Within r²SCAN, Hf6CP2 in P21/c, #14 is found to have a formation energy of -1.0 eV per atom.

Within r²SCAN, V6MnGa in Amm2, #38 is found to have a volume of 13 Å³ per atom.

Within r²SCAN+rVV10, PaTa6Cl18 in R-3, #148 is found to have a magnetisation of 0.018 T.

Within r²SCAN+SOC, Cr2FeIr9 in P4/mmm, #123 is found to have an orbital moments (spins along c, Cr) of 0.083 μB, an orbital moments (spins along c, Fe) of 0.085 μB and an orbital moments (spins along a, Cr) of 0.071 μB.

Within PBE0, Hf2ZrSnS8 in P1, #1 (ordered P1 structure) is found to have a computed band gap of 2.2 eV.

An Al substitutional on Si in La3CuSiS7 in P63, #173 (optimal growth conditions for forming the defect) was studied in r²SCAN with HSE06 band edges (remark: further charges may be stable), where its formation energy with Fermi level in mid gap equals -0.55 eV.

Within r²SCAN, Tm3Fe4Ge4 in Immm, #71 is found to have a mean Bader basin volume (Tm) of 15.2 Å³, a mean Bader basin volume (Fe) of 14.2 Å³ and a mean Bader basin volume (Ge) of 21.4 Å³.

Within r²SCAN, La2CuN in Cmcm, #63 is found to have an interband ε2 (0.5 eV) of 34, an interband ε2 (0.75 eV) of 17, an interband ε2 (1 eV) of 14, an interband ε2 (1.25 eV) of 13, an interband ε2 (1.5 eV) of 12 and an interband ε2 (2 eV) of 10.

Antisite N on the Al sublattice in InAlN2 in Pna21, #33 was studied in r²SCAN with HSE06 band edges, where its unpaired electrons (charge +2) equals 0.00, its unpaired electrons (charge +1) equals 1 and its unpaired electrons (charge 0) equals 0.00.

CGe2Si2 in Imm2, #44 was studied in r²SCAN, where its density equals 4.211 g/cm³, its mean distance to the nearest neighbour equals 2.166 Å, its lattice constant a equals 3.599 Å, its lattice constant b equals 3.608 Å, its lattice constant c equals 25.93 Å and its mean distance from the C site to its 4 nearest neighbours equals 2.080 Å.

MgRh2Al in Fm-3m, #225 was studied in r²SCAN, where its formation energy equals -0.9 eV per atom.

Within HSE06, a Hf vacancy defect in Hf3ZrO8 in P-1, #2 (Wyckoff position 2i (0.22, 0.21, 0.48)) (remark: further charges may be stable) is found to have a transition level above valence band (+2/+1) of 0.19 eV, a transition level below conduction band (+2/+1) of 5.32 eV, a transition level above valence band (+1/0) of 0.65 eV, a transition level below conduction band (+1/0) of 4.86 eV, a transition level above valence band (0/-4) of 1.99 eV and a transition level below conduction band (0/-4) of 3.52 eV.

Within r²SCAN+rVV10, a-Hf0.82Sc0.18O1.91 (remark: a learned potential made the glass) is found to have a mean Born charge (Hf) of 4.97 e, a mean Born charge (O) of -2.50 e and a mean Born charge (Sc) of 3.87 e.

Within HSE06+SOC, Y3Pd2Si3 in Cmcm, #63 is found to have a undoped conductivity over relaxation time (c, 300 K) of 49 ×10¹⁸ per Ω m s, a undoped conductivity over relaxation time (c, 600 K) of 50 ×10¹⁸ per Ω m s and a undoped conductivity over relaxation time (c, 900 K) of 51 ×10¹⁸ per Ω m s.

V substituting for Sn in IrSn in P-3m1 (1 in 18) was studied in MS-B86bl, where its density of states within about 0.4 eV of the Fermi level equals 0.419 states/eV per atom.

Ba2PdCuAl6 in R-3m, #166 was studied in r²SCAN, where its unscreened plasma energy of free electrons equals 3.16 eV, its least unscreened plasma energy over polarisations equals 3.08 eV, its lowest plasmon equals 11.61 eV, its sunlight absorbed by an opaque piece equals 42 %, its daylight through a 10 nm film equals 18 % and its width of hyperbolic range equals 0.00 eV.

RbEu(SO4)2 in C2/c, #15 was studied in r²SCAN, where its net magnetic moment equals 0.5 μB per atom.

The (001) surface of HfAg in P4/nmm (ending in Ag over Hf) was studied in r²SCAN, where its surface energy equals 1.3 J/m².

the (110) CsTl3Sn surface in Cmcm, #63 was studied in r²SCAN, where its adsorption energy of whole CH4 in r2SCAN equals -0.09 eV.

Within r²SCAN, TlAsTeO6 in P312, #149 is found to have a field gradient Vzz (Te) of 4.46 ×10²¹ V/m², a field gradient's asymmetry (Te) of 0.00, a field gradient Vzz (O) of -11.8 ×10²¹ V/m², a field gradient's asymmetry (O) of 0.96, a quadrupole coupling size (O) of 7.32 MHz and a highest NQR line (O) of 1.95 MHz.

elpasolite Cs2NaInF6 was studied in r²SCAN, where its rms displacement along one axis at 298 K (Cs) equals 0.118 Å, its rms displacement along one axis at 298 K (Na) equals 0.119 Å, its rms displacement along one axis at 298 K (In) equals 0.091 Å and its rms displacement along one axis at 298 K (F) equals 0.129 Å.

Within r²SCAN, UPd5Al2 in I4/mmm is found to have a shear modulus of 52 GPa and a Young's modulus of 140 GPa.

Within r²SCAN+rVV10, the Te2O5(001) (P21)/AlInAs2(100) (P-4m2) [zincblende (110)] interface is found to have a work of separation of 1.18 J/m² and a shortest distance across of 1.74 Å.

Within r²SCAN+rVV10, I-Cu2WS4 (temperature: 300 K) is found to have a frequency below which heat is carried (50%) of 46 cm-1 and a frequency below which heat is carried (90%) of 109 cm-1.